| Compound | Symmetry | Functional | Result |
|---|---|---|---|
| Sc4InAlN6 | C2/m | DFT-PBE | unit cell volume 270.3 Å³; number of atoms in the cell 24 |
| GeIrNiSi | P4mm | SevenNet-0 (machine-learned potential) | cell volume (Z = 1) 55.02 Å³ |
| BrMg2P | R3m | r2SCAN+D3(BJ) | unit cell volume (hexagonal axes, 12 atoms) 318.9 Å³ |
| AsSiZr2 | Pmn2_1 | PET-MAD-S 1.6 (machine-learned potential) | volume of the unit cell 148.1 Å³; number of formula units Z 2 |
| InAl2N3 | P3m1 | DFT-PBEsol | volume of the unit cell 72.40 Å³; number of formula units Z 1 |
| CdHfO3 | R-3 | DFT-r2SCAN | unit cell volume (hexagonal axes, 30 atoms) 393.7 Å³; volume per atom 13.12 Å³ |
| K3Pt10Ge6 | Immm | DFT-r2SCAN | unit cell volume (38 atoms) 782.0 Å³ |
| CuFe | R-3m | DFT-PBEsol | unit cell volume (hexagonal axes) 67.97 Å³; number of atoms in the cell 6 |